MACE-MPA-0 (machine-learned potential) predicts that hexagonal RhAs [P6<sub>3</sub>/mmc, hexagonal] has a volume of the conventional unit cell of 65.74 Å³ and a number of atoms in the cell of 4. rVV10 predicts that rhombohedral WS<sub>2</sub> [R-3m, rhombohedral] has a unit-cell volume (hexagonal axes, Z = 3) of 167.0 Å³ and a volume per atom of 18.55 Å³. SCAN predicts that Ti [Fm-3m] has a cell volume V of 69.15 Å³ and a number of atoms in the cell of 4. PET-OMAD-S (machine-learned potential) gives trigonal Pd<sub>2</sub>Ir<sub>2</sub>GeSi [P3m1, trigonal] a unit cell volume of 86.84 Å³ and a number of formula units Z of 1. SevenNet-l3i5 (machine-learned potential) predicts that tetragonal HgCd<sub>4</sub>S<sub>5</sub> [I-4m2, tetragonal] has a unit cell volume of 528.3 Å³, a number of formula units Z of 2 and a volume per atom of 26.41 Å³. HISS gives monoclinic Co<sub>3</sub>Pt<sub>2</sub>Mn [C2/m, monoclinic] a volume of the conventional unit cell of 169.0 Å³ and a number of formula units Z of 2. PET-OMAD-S (machine-learned potential) gives monoclinic Bi [C2/m, monoclinic] (remark: doubtful: it relaxed to a cell whose proportions differ from the given one's by over 8%) a conventional cell volume of 127.9 Å³ and a number of atoms in the cell of 4. DFT-PBEsol predicts that orthorhombic TaTiVC<sub>3</sub> [Imm2, orthorhombic] has a unit cell volume (12 atoms) of 119.1 Å³ and a volume per atom of 9.924 Å³. BLYP gives rhombohedral Al<sub>5</sub>P<sub>3</sub>AsSb [R3m, rhombohedral] a cell volume (hexagonal axes) of 718.9 Å³ and a number of formula units Z of 3. rev-vdW-DF2 predicts that trigonal SiSb<sub>4</sub>Te<sub>7</sub> [P-3m1, trigonal] has a cell volume V of 374.5 Å³ and a number of atoms in the cell of 12. DFT (r2SCAN) gives orthorhombic ZnNi<sub>12</sub>B<sub>5</sub> [Immm, orthorhombic] a volume of the unit cell (Z = 2) of 328.3 Å³. PET-OMat-S+D3(BJ) (machine-learned potential) gives monoclinic In<sub>2</sub>GaScN<sub>4</sub> [Pm, monoclinic] a volume of the conventional unit cell (8 atoms) of 114.1 Å³. DFT (LDA) predicts that cubic InPd [Pm-3m, cubic] has a unit cell volume of 33.10 Å³ and a number of atoms in the cell of 2. DFT (r2SCAN) predicts that tetragonal FeMn<sub>10</sub>Ge<sub>9</sub>N<sub>20</sub> [I-4, tetragonal] has a unit cell volume (Z = 2) of 933.6 Å³. GFN1-xTB (tight binding) predicts that NiSi2 [Fm-3m] has a conventional cell volume (12 atoms) of 179.6 Å³ and a volume per atom of 14.97 Å³. DFT-PBEsol predicts that orthorhombic NiCoAs<sub>2</sub> [Pnnm, orthorhombic] has a cell volume V (Z = 2) of 110.4 Å³. PBE+D3(BJ) gives hexagonal ReTaS<sub>4</sub> [P-6m2, hexagonal] a unit-cell volume of 107.1 Å³, a number of formula units Z of 1 and a volume per atom of 17.86 Å³. OFR2 gives tetragonal W<sub>3</sub>V<sub>5</sub> [P4/mmm, tetragonal] a cell volume (8 atoms) of 112.1 Å³ and a volume per atom of 14.01 Å³. r2SCAN+rVV10 gives monoclinic VTeOF<sub>7</sub> [Cm, monoclinic] a unit-cell volume (Z = 2) of 295.6 Å³ and a volume per atom of 14.78 Å³. HISS gives PtPd2Zn6 [C2/m] a cell volume V (18 atoms) of 255.4 Å³. r2SCANh gives triclinic Ir<sub>6</sub>InY<sub>17</sub>O<sub>36</sub> [P1, triclinic] a volume of the conventional unit cell (Z = 1) of 815.4 Å³. DFT-PBE predicts that hexagonal PdLi<sub>2</sub>Te [P6<sub>3</sub>/mmc, hexagonal] has a unit cell volume of 152.3 Å³ and a number of atoms in the cell of 8. DFT-PBE gives La3Al [I4/mmm] a volume of the conventional unit cell of 245.0 Å³, a number of formula units Z of 2 and a volume per atom of 30.62 Å³. DFT-PBEsol gives IrAl<sub>2</sub>BiO<sub>8</sub> [No. 65] (remark: doubtful) a unit cell volume of 254.3 Å³, a number of atoms in the cell of 24 and a volume per atom of 10.60 Å³.